BaMn₂Pb₂ intermetallic (space group Fmmm) by optB88-vdW (remark: another spin order may be lower) → total magnetic moment per formula unit 7.44 Bohr magnetons
Ba6Ti3O10(O2)2 (space group C2/c) by r²SCAN+rVV10 → total magnetic moment per formula unit 0.00 Bohr magnetons